Calculated properties

With r2SCAN+SOC, we obtain for orthorhombic InCa3As2N [Immm] (remark: The undoped crystal's own electrons and holes change the coefficient by 10 μV/K or more up to 10¹⁹ per cm³ at 300 K, up to 10²⁰ at 600 K and up to 10²⁰ at 900 K, and the second set's often at heavier doping and lower temperature too. Those values, of which some even have their sign reversed, hang on the gap, and on giving electrons and holes the same relaxation time. r2SCAN usually makes a gap too narrow. HSE06 gives these bands a gap of 0.02 eV) an intrinsic conductivity per unit relaxation time (σ/τ) at T = 300 K of 0.86 ×10¹⁸ per Ω m s, an intrinsic conductivity per unit relaxation time (σ/τ) at T = 600 K of 2.5 ×10¹⁸ per Ω m s and an intrinsic conductivity per unit relaxation time (σ/τ) at T = 900 K of 5.0 ×10¹⁸ per Ω m s.
With HSE06+SOC, we obtain for rhombohedral Sc2Te3 [R-3] an intrinsic conductivity per unit relaxation time (σ/τ) at T = 300 K of 8.6e-05 ×10¹⁸ per Ω m s, an intrinsic conductivity per unit relaxation time (σ/τ) at T = 600 K of 0.050 ×10¹⁸ per Ω m s and an intrinsic conductivity per unit relaxation time (σ/τ) at T = 900 K of 0.50 ×10¹⁸ per Ω m s.